Within DD-r2SCANH with spin-orbit coupling, NaIn(TeO3)2 (Pbca) (on the r2SCAN structure) is found to have a theoretical minimum direct band gap of 5.35 eV.